{"compound": "AlB2-type TiB2", "space_group": "P6/mmm, #191", "system": "+1.12% [1-100]/[11-20] shear strain", "method": "PBEsol+DMFT", "electronic heat capacity coefficient γ [mJ/(mol K²)]": 1.008, "observed": "unstrained TiB2 (P6/mmm): Sommerfeld coefficient = 1.401 mJ/(mol K²)"}
{"compound": "TaAl", "space_group": "P21/m", "method": "DFT (r2SCAN)", "energy above hull [meV/atom]": 53, "cohesive energy [eV/atom]": 6.05, "states at Fermi level [per eV per atom]": 0.46, "unenhanced Sommerfeld coefficient [mJ/(mol K²)]": 2.18, "density [g/cm³]": 10.42, "formation energy with spin-orbit coupling [eV/atom]": -0.280, "observed": "TaAl (phase not stated): formation enthalpy = -19.2 kcal/mol (298 K)"}
{"compound": "TiGeO4", "space_group": "Cmmm, #65", "method": "DFT (r2SCAN)", "vibrational entropy (50 K) [J/(mol K)]": 2.4, "vibrational entropy (100 K) [J/(mol K)]": 14.4, "vibrational entropy (200 K) [J/(mol K)]": 51.6, "vibrational entropy (298 K) [J/(mol K)]": 88.8, "vibrational entropy (600 K) [J/(mol K)]": 175.2, "vibrational entropy (1000 K) [J/(mol K)]": 247.2}
{"compound": "PtTe2", "space_group": "P6_3mc, #186", "method": "r²SCAN+rVV10", "energy above hull [meV/atom]": 13, "cohesive energy [eV/atom]": 4.12, "states at Fermi level [per eV per atom]": 0.31, "unenhanced Sommerfeld coefficient [mJ/(mol K²)]": 2.19, "density [g/cm³]": 9.45, "formation energy with spin-orbit coupling [eV/atom]": -0.389, "observed": "PtTe2 (P-3m1): formation enthalpy = -14 kcal/mol (298 K); PtTe2 (moncheite, P-3m1): density = 10.16 g/cm³"}